C6H14N8O2 in C2/c by r²SCAN+rVV10 → volume of the unit cell 1034 Å³, number of formula units Z 4, volume per atom 8.620 Å³